Calculated properties

HSE06 predicts that MgZnHg2S4 (Cm) has a conventional cell volume (16 atoms) of 376.9 Å³ and a volume per atom of 23.56 Å³. r2SCAN+U predicts that V5O12 (C2) has a unit cell volume (34 atoms) of 391.0 Å³.